Simulation summary

4H-SiC sample with 10^19.5 beryllium impurity atoms per cubic centimeter, grown at an anion share of 1 and a temperature of 1925 °C | VASP (PBEsol) | acceptor level EA: 0.293 eV | supersaturation in energy terms: 0.264 eV